| Crystal | Symmetry | Theory | Remark | me* [mₑ] |
|---|---|---|---|---|
| C14H10Ga2Cl4O4 | P-1 | HSE06+D3(BJ) | doubtful | 5.28 |